Computed values

According to DFT (r2SCAN), Ga5P2Sb3 (R3m) has a cell volume (hexagonal axes) of 759.3 Å³ and a number of atoms in the cell of 30.